First-principles data

r2SCAN+rVV10 predicts that La10Te9 (P4/m) has a V/N of 35 Å^3/atom.

As measured, BaF2 (Fm-3m) at ambient pressure has a thermal conductivity of 0.109 W/(cm K) (single crystal, 305 K). PBEsol gives cubic BaF2 (Fm-3m) (at 8 GPa) a wavenumber of the lowest-lying optical phonon at the Brillouin zone centre (negative if imaginary) of 235.0 cm-1, an isotropic average of the lattice thermal conductivity tensor at room temperature of 21.40 W/mK and an average lattice thermal conductivity of the isotopically pure crystal at room temperature of 21.56 W/mK.